| crystal | symmetry | system | theory | remark | result |
|---|---|---|---|---|---|
| titanium orthosilicate (TiSiO₄) | F-43m, cubic | n-type carriers | r2SCAN + SOC | - | Seebeck coefficient at 600 K (doping 1e+18 per cm³) -824 μV/K; Seebeck coefficient at 600 K (doping 1e+19 per cm³) -625 μV/K; Seebeck coefficient at 600 K (doping 1e+20 per cm³) -427 μV/K; Seebeck coefficient at 600 K (doping 1e+21 per cm³) -230 μV/K |
| BaAl₂SnO₆ | R-3, rhombohedral | - | HSE06 | - | computed band gap 5.2 eV |
| sodium gadolinium sulfide (NaGdS₂) | R-3m, rhombohedral | - | r2SCAN | - | energy above hull 0.0 meV/atom; cohesive energy 4.85 eV/atom; density 4.38 g/cm³ |
| FeNi₁₅Sb₄ | P4/mmm, tetragonal | - | r2SCAN | - | states at Fermi level with spin-orbit coupling 0.88 per eV per atom |
| LaCuSn₂ | Cmcm, orthorhombic | Mössbauer signal from 119Sn nuclei | r2SCAN | - | mean isomer shift against CaSnO3 or SnO2 1.89 mm/s |
| MnRu | Pm-3m | (111) surface, ending in half a plane of Ru over Mn | r2SCAN | - | work function 4.1 eV |
| InC₁₂ | - | two-dimensional crystal | r2SCAN+rVV10 | - | density of states within about 0.2 eV of the Fermi level 0.132 states/eV per atom |
| BaPtZn₂Sn | I4mm, tetragonal | - | r2SCAN | - | elastic constant (C11) 114 GPa; elastic constant (C12) 26.0 GPa; elastic constant (C13) 59.2 GPa; elastic constant (C33) 99.7 GPa; elastic constant (C44) 25.7 GPa; elastic constant (C66) 12.9 GPa |
| amorphous TiO2 | - | Os on Ti's site | HSE06 | this method failed its lab check; a learned potential made the glass | standard deviation over sites of the transition level above valence band (+2/+1) 0.24 eV; standard deviation over sites of the transition level above valence band (+1/0) 0.04 eV; standard deviation over sites of the transition level above valence band (0/-1) 0.12 eV; standard deviation over sites of the transition level above valence band (-1/-2) 0.16 eV; standard deviation over sites of the transition level above valence band (0/-2) 0.10 eV |
| RhCuAgZn | F-43m, cubic | - | r2SCAN | - | reflectance (450 nm) 51 %; reflectance (550 nm) 50 %; reflectance (633 nm) 57 %; reflectance (650 nm) 58 % |
| potassium manganese fluoride (KMnF₃) | I4/mcm, tetragonal | - | r2SCAN+U | - | nearest neighbours (Mn–F) 2.11 Å; nearest neighbours (K–F) 2.76 Å |
| NdBC | P212121 | - | r2SCAN | - | nearest neighbours (B–C) 1.46 Å; nearest neighbours (Nd–C) 2.54 Å |